Computed values

* Sr2IrPdAl4 (space group Amm2): DFT (r2SCAN) resistivity–mean free path product along the worst axis 27.5 ×10⁻¹⁶ Ω m²